| crystal | space group | system | theory | remark | result |
|---|---|---|---|---|---|
| Sc₂Ba₃O₅Se | P4/mmm | conduction-band electrons | HSE06+SOC | - | Seebeck coefficient at 300 K and a carrier concentration of 1e+18 cm⁻³ -435 μV K⁻¹; Seebeck coefficient at 300 K and a carrier concentration of 1e+19 cm⁻³ -242 μV K⁻¹; Seebeck coefficient at 300 K and a carrier concentration of 1e+20 cm⁻³ -93 μV K⁻¹; Seebeck coefficient at 300 K and a carrier concentration of 1e+21 cm⁻³ -33 μV K⁻¹ |
| β-Y₂Si₂O₇ | - | conduction-band electrons | r2SCAN+SOC | - | Seebeck coefficient at 300 K and a carrier concentration of 1e+18 cm⁻³ -418 μV K⁻¹; Seebeck coefficient at 300 K and a carrier concentration of 1e+19 cm⁻³ -226 μV K⁻¹; Seebeck coefficient at 300 K and a carrier concentration of 1e+20 cm⁻³ -76 μV K⁻¹; Seebeck coefficient at 300 K and a carrier concentration of 1e+21 cm⁻³ -32 μV K⁻¹ |
| SnSrTe₂ | P4/mmm | holes in the valence band | HSE06+SOC | - | Seebeck coefficient at 300 K and a carrier concentration of 1e+18 cm⁻³ 240 μV K⁻¹; Seebeck coefficient at 300 K and a carrier concentration of 1e+19 cm⁻³ 99 μV K⁻¹; Seebeck coefficient at 300 K and a carrier concentration of 1e+20 cm⁻³ 80 μV K⁻¹ |
| PbCa₃H₂ | Cmcm | conduction-band electrons | r2SCAN+SOC | The undoped crystal's own electrons and holes change the coefficient by 10 μV/K or more up to 10¹⁸ per cm³ at 300 K, up to 10¹⁹ at 600 K and up to 10¹⁹ at 900 K, and the second set's often at heavier doping and lower temperature too. Those values hang on the gap, and on giving electrons and holes the same relaxation time. r2SCAN usually makes a gap too narrow. HSE06 gives these bands a gap of 0.26 eV | Seebeck coefficient at 300 K and a carrier concentration of 1e+18 cm⁻³ -263 μV K⁻¹; Seebeck coefficient at 300 K and a carrier concentration of 1e+19 cm⁻³ -183 μV K⁻¹; Seebeck coefficient at 300 K and a carrier concentration of 1e+20 cm⁻³ -54 μV K⁻¹ |
| TlIO₄ | I4₁/a | holes in the valence band | HSE06+SOC | - | Seebeck coefficient at 300 K and a carrier concentration of 1e+18 cm⁻³ 754 μV K⁻¹; Seebeck coefficient at 300 K and a carrier concentration of 1e+19 cm⁻³ 556 μV K⁻¹; Seebeck coefficient at 300 K and a carrier concentration of 1e+20 cm⁻³ 357 μV K⁻¹; Seebeck coefficient at 300 K and a carrier concentration of 1e+21 cm⁻³ 154 μV K⁻¹ |
| c-Na₃PSe₄ | - | holes in the valence band | r2SCAN+SOC | - | Seebeck coefficient at 300 K and a carrier concentration of 1e+18 cm⁻³ 541 μV K⁻¹; Seebeck coefficient at 300 K and a carrier concentration of 1e+19 cm⁻³ 344 μV K⁻¹; Seebeck coefficient at 300 K and a carrier concentration of 1e+20 cm⁻³ 163 μV K⁻¹; Seebeck coefficient at 300 K and a carrier concentration of 1e+21 cm⁻³ 54 μV K⁻¹ |
| gamma-WSr₃O₆ | - | holes in the valence band | r2SCAN+SOC | The holes are so heavy that they may hop rather than move in bands, which the calculation assumes | Seebeck coefficient at 300 K and a carrier concentration of 1e+18 cm⁻³ 736 μV K⁻¹; Seebeck coefficient at 300 K and a carrier concentration of 1e+19 cm⁻³ 537 μV K⁻¹; Seebeck coefficient at 300 K and a carrier concentration of 1e+20 cm⁻³ 338 μV K⁻¹; Seebeck coefficient at 300 K and a carrier concentration of 1e+21 cm⁻³ 129 μV K⁻¹ |
| ZrMg₆O₈ | Fm3̄m | conduction-band electrons | HSE06+SOC | - | Seebeck coefficient at 300 K and a carrier concentration of 1e+18 cm⁻³ -368 μV K⁻¹; Seebeck coefficient at 300 K and a carrier concentration of 1e+19 cm⁻³ -176 μV K⁻¹; Seebeck coefficient at 300 K and a carrier concentration of 1e+20 cm⁻³ -82 μV K⁻¹ |
| Al₂GaSb₃ | Cc | conduction-band electrons | r2SCAN+SOC | The undoped crystal's own electrons and holes change the coefficient by 10 μV/K or more up to 10¹⁸ per cm³ at 900 K, and the second set's often at heavier doping and lower temperature too. Those values hang on the gap, and on giving electrons and holes the same relaxation time. r2SCAN usually makes a gap too narrow. HSE06 gives these bands a gap of 1.35 eV | Seebeck coefficient at 300 K and a carrier concentration of 1e+18 cm⁻³ -553 μV K⁻¹; Seebeck coefficient at 300 K and a carrier concentration of 1e+19 cm⁻³ -356 μV K⁻¹; Seebeck coefficient at 300 K and a carrier concentration of 1e+20 cm⁻³ -170 μV K⁻¹; Seebeck coefficient at 300 K and a carrier concentration of 1e+21 cm⁻³ -48 μV K⁻¹ |
| Zn₂MgO₃ | P3̄m1 | holes in the valence band | HSE06+SOC | - | Seebeck coefficient at 300 K and a carrier concentration of 1e+18 cm⁻³ 702 μV K⁻¹; Seebeck coefficient at 300 K and a carrier concentration of 1e+19 cm⁻³ 504 μV K⁻¹; Seebeck coefficient at 300 K and a carrier concentration of 1e+20 cm⁻³ 311 μV K⁻¹; Seebeck coefficient at 300 K and a carrier concentration of 1e+21 cm⁻³ 161 μV K⁻¹ |
| FeTa2S6 | Cm | holes | r2SCAN+SOC | The undoped crystal's own electrons and holes change the coefficient by 10 μV/K or more up to 10¹⁸ per cm³ at 900 K, and the second set's often at heavier doping and lower temperature too. Those values hang on the gap, and on giving electrons and holes the same relaxation time. r2SCAN usually makes a gap too narrow | Seebeck coefficient at 300 K and a carrier concentration of 1e+18 cm⁻³ 650 μV K⁻¹; Seebeck coefficient at 300 K and a carrier concentration of 1e+19 cm⁻³ 452 μV K⁻¹; Seebeck coefficient at 300 K and a carrier concentration of 1e+20 cm⁻³ 254 μV K⁻¹; Seebeck coefficient at 300 K and a carrier concentration of 1e+21 cm⁻³ 75 μV K⁻¹ |
| IrBiCa₂O₈ | Cmmm | holes in the valence band | r2SCAN+SOC | The undoped crystal's own electrons and holes change the coefficient by 10 μV/K or more up to 10¹⁹ per cm³ at 600 K and up to 10²⁰ at 900 K, and the second set's often at heavier doping and lower temperature too. Those values hang on the gap, and on giving electrons and holes the same relaxation time. r2SCAN usually makes a gap too narrow. HSE06 gives these bands a gap of 1.25 eV | Seebeck coefficient at 300 K and a carrier concentration of 1e+18 cm⁻³ 692 μV K⁻¹; Seebeck coefficient at 300 K and a carrier concentration of 1e+19 cm⁻³ 498 μV K⁻¹; Seebeck coefficient at 300 K and a carrier concentration of 1e+20 cm⁻³ 300 μV K⁻¹; Seebeck coefficient at 300 K and a carrier concentration of 1e+21 cm⁻³ 111 μV K⁻¹ |